DFT results

Calculations on BaSrMgP2 (space group Cmc21) with r²SCAN and r²SCAN+rVV10 yield an electronic dielectric constant of 7.36, an ε_ionic of 7.34, a refractive index (RI) of 2.71, a refractive index anisotropy (Δn) of 0.081, a reflectivity below the band gap of 0.213 and an αe of 22.9 Å³ per formula unit.

With HSE06 hybrid DFT, we obtain for AgBiSeS (space group P63mc) an electronic dielectric constant of 11.6, a refractive index (RI) of 3.41, a refractive index anisotropy (Δn) of 0.733, a reflectivity below the band gap of 0.299 and an αe of 19.2 Å³ per formula unit.

With r²SCANh, we obtain for ThWO5 (space group P-1) an electronic dielectric constant of 4.55, a frequency of the softest optical mode at the Brillouin-zone center of 69 cm-1 and a wavenumber of the highest vibrational mode at the Brillouin zone center with TO–LO splitting of 950 cm-1.

Calculations on Li2(OH)I (space group Pnma) with r2SCAN meta-GGA yield an electronic dielectric constant of 2.68, an ε_ionic of 2.11, a refractive index (RI) of 1.64, a refractive index anisotropy (Δn) of 0.055, a reflectivity below the band gap of 0.058 and an αe of 8.19 Å³ per formula unit.

With r2SCAN meta-GGA, we obtain for ZrW2O8 (space group C2/m) (remark: relaxed again to a c axis 8% longer than its try's) an electronic dielectric constant of 3.76 and a frequency of the softest optical mode at the Brillouin-zone center of 43 cm-1.

With r²SCAN and r²SCAN+rVV10, we obtain for LaAgGeTe3 (space group P21/m) an electronic dielectric constant of 13.4, an ε_ionic of 23.3, a refractive index (RI) of 3.66, a refractive index anisotropy (Δn) of 0.287, a reflectivity below the band gap of 0.326 and an αe of 33.8 Å³ per formula unit.

Calculations on Ca5Si2N6 (space group C2/m) with r2SCAN meta-GGA yield an electronic dielectric constant of 4.73, an ε_ionic of 18.1, a refractive index (RI) of 2.18, a refractive index anisotropy (Δn) of 0.074, a reflectivity below the band gap of 0.137 and an αe of 24.3 Å³ per formula unit.

Calculations on Sr7H12Br2 (space group P-6) with HSE06 hybrid DFT yield an electronic dielectric constant of 3.75, a refractive index (RI) of 1.94, a refractive index anisotropy (Δn) of 0.018, a reflectivity below the band gap of 0.102 and an αe of 40.0 Å³ per formula unit.

With HSE06 hybrid DFT, we obtain for KLaGeSe4 (space group P21) an electronic dielectric constant of 5.14, a refractive index (RI) of 2.27, a refractive index anisotropy (Δn) of 0.296, a reflectivity below the band gap of 0.150 and an αe of 28.5 Å³ per formula unit.

Calculations on TlBS3 (space group P21/c) with HSE06 hybrid DFT yield an electronic dielectric constant of 5.51, a refractive index (RI) of 2.35, a refractive index anisotropy (Δn) of 0.154, a reflectivity below the band gap of 0.162 and an αe of 15.8 Å³ per formula unit.

With HSE06 hybrid DFT, we obtain for HfNb(PO4)3 (space group R3c) an electronic dielectric constant of 2.92, a refractive index (RI) of 1.71, a refractive index anisotropy (Δn) of 0.029, a reflectivity below the band gap of 0.068 and an αe of 23.3 Å³ per formula unit.

Calculations on BaLa2MnSe5 (space group I4/mcm) with r²SCAN+rVV10 and PBEsol+U yield an electronic dielectric constant of 8.28, an ε_ionic of 13.7, a refractive index (RI) of 2.88, a refractive index anisotropy (Δn) of 0.063, a reflectivity below the band gap of 0.234 and an αe of 41.6 Å³ per formula unit.

With HSE06 hybrid DFT, we obtain for FeTa2S6 (space group Cm) an electronic dielectric constant of 11.0, a refractive index (RI) of 3.32, a refractive index anisotropy (Δn) of 1.336, a reflectivity below the band gap of 0.288 and an αe of 30.4 Å³ per formula unit.

Calculations on Sr3CaSe4 (space group Cmmm) with HSE06 hybrid DFT yield an electronic dielectric constant of 4.73, a refractive index (RI) of 2.17, a refractive index anisotropy (Δn) of 0.001, a reflectivity below the band gap of 0.137 and an αe of 31.0 Å³ per formula unit.

Calculations on Ba9SrTi10O30 (space group P4) with HSE06 hybrid DFT yield an electronic dielectric constant of 4.92.

Calculations on SrRu2O6 (space group P-31m) with PBEsol+U yield an electronic dielectric constant of 8.13, an ε_ionic of 10.7, a refractive index (RI) of 2.85, a refractive index anisotropy (Δn) of 1.171, a reflectivity below the band gap of 0.231 and an αe of 20.6 Å³ per formula unit.

Calculations on In2AlCrO6 (space group R3) with HSE06 hybrid DFT yield an electronic dielectric constant of 4.17, a refractive index (RI) of 2.04, a refractive index anisotropy (Δn) of 0.062, a reflectivity below the band gap of 0.117 and an αe of 13.0 Å³ per formula unit.

With r2SCAN meta-GGA, we obtain for La4Bi2O9 (space group P1) an electronic dielectric constant of 4.08, an ε_ionic of 13.8, a refractive index (RI) of 2.02, a refractive index anisotropy (Δn) of 0.117, a reflectivity below the band gap of 0.114 and an αe of 36.1 Å³ per formula unit.

Calculations on CaNbO4 (space group P-1) with HSE06 hybrid DFT yield an electronic dielectric constant of 3.53, a refractive index (RI) of 1.88, a refractive index anisotropy (Δn) of 0.207, a reflectivity below the band gap of 0.093 and an αe of 9.25 Å³ per formula unit.

Calculations on Li2YScCO2 (space group R3m) with r2SCAN meta-GGA yield an electronic dielectric constant of 8.11, a frequency of the softest optical mode at the Brillouin-zone center of 147 cm-1, a wavenumber of the highest vibrational mode at the Brillouin zone center with TO–LO splitting of 696 cm-1, a wavenumber of the lowest infrared-active vibration of 147 cm-1 and a birefringence in the static limit of 4.24.

Calculations on MnGe2Te2F2 (space group P-4m2) with r²SCAN and PBEsol+U (remark: has imaginary modes) yield an electronic dielectric constant of 12.1, a refractive index (RI) of 3.48, a refractive index anisotropy (Δn) of 0.733, a reflectivity below the band gap of 0.307, an αe of 27.5 Å³ per formula unit and a frequency of the highest polar LO mode of 344 cm-1.

With HSE06 hybrid DFT, we obtain for perovskite CsCdF3 an electronic dielectric constant of 2.42, a refractive index (RI) of 1.56, a refractive index anisotropy (Δn) of 0.000, a reflectivity below the band gap of 0.047 and an αe of 6.88 Å³ per formula unit.

With HSE06 hybrid DFT, we obtain for SrDy2Al2O7 (space group I4/mmm) an electronic dielectric constant of 3.71, a refractive index (RI) of 1.93, a refractive index anisotropy (Δn) of 0.008, a reflectivity below the band gap of 0.100 and an αe of 15.0 Å³ per formula unit.

Calculations on SrCuSbSe3 (space group P21/m) with r²SCAN and r²SCAN+rVV10 yield an electronic dielectric constant of 9.84, an ε_ionic of 38.6, a refractive index (RI) of 3.14, a refractive index anisotropy (Δn) of 0.561, a reflectivity below the band gap of 0.267 and an αe of 27.0 Å³ per formula unit.

Calculations on MgPdTeO6 (space group P-31c) with HSE06 hybrid DFT yield an electronic dielectric constant of 4.65, a refractive index (RI) of 2.16, a refractive index anisotropy (Δn) of 0.470, a reflectivity below the band gap of 0.134 and an αe of 13.2 Å³ per formula unit.

With HSE06 hybrid DFT, we obtain for Hg2CdS3 (space group Cmc21) an electronic dielectric constant of 6.67, a refractive index (RI) of 2.58, a refractive index anisotropy (Δn) of 0.015, a reflectivity below the band gap of 0.195 and an αe of 23.8 Å³ per formula unit.

With r2SCAN meta-GGA, we obtain for Ba3Al2F12 (space group Pnnm) an electronic dielectric constant of 2.28, an ε_ionic of 7.96, a refractive index (RI) of 1.51, a refractive index anisotropy (Δn) of 0.004, a reflectivity below the band gap of 0.041 and an αe of 17.0 Å³ per formula unit.

With HSE06 hybrid DFT, we obtain for AgCuIn2Sn2S8 (space group Imm2) an electronic dielectric constant of 7.11, a refractive index (RI) of 2.67, a refractive index anisotropy (Δn) of 0.044, a reflectivity below the band gap of 0.207 and an αe of 48.7 Å³ per formula unit.

With HSE06 hybrid DFT, we obtain for ZrF4 (space group P42/m) an electronic dielectric constant of 2.57, a refractive index (RI) of 1.60, a refractive index anisotropy (Δn) of 0.003, a reflectivity below the band gap of 0.054 and an αe of 4.98 Å³ per formula unit. Experiment gives ZrF4 (monoclinic, C2/c) a refractive index of 1.59 (at 589 nm, single value).

Calculations on CaMg2P2 (space group P-3m1) with r²SCANh yield an electronic dielectric constant of 6.71, a frequency of the softest optical mode at the Brillouin-zone center of 169 cm-1 and a wavenumber of the highest vibrational mode at the Brillouin zone center with TO–LO splitting of 405 cm-1.

Calculations on Sr5V3O12Cl (space group P63/m) with r2SCAN meta-GGA yield an electronic dielectric constant of 3.33, an ε_ionic of 7.44, a refractive index (RI) of 1.83, a refractive index anisotropy (Δn) of 0.013, a reflectivity below the band gap of 0.085 and an αe of 34.5 Å³ per formula unit.

Calculations on BaTi4O9 (space group Pmmn) with HSE06+D3 yield an electronic dielectric constant of 4.75.